{"compound": "Cu2 F8 Hg1", "space_group": "P4/mcc", "method": "DFT-r2SCAN", "mean Bader basin volume (Cu) [Å³]": 9.1, "mean Bader basin volume (Hg) [Å³]": 16.2, "mean Bader basin volume (F) [Å³]": 13.7}